Q: What does r2SCAN+rVV10 give for SrBiBS4 (C2/m)?
A: The nearest neighbours (B–S) is 1.80 Å, the nearest neighbours (Bi–S) is 2.53 Å and the nearest neighbours (Sr–S) is 3.08 Å.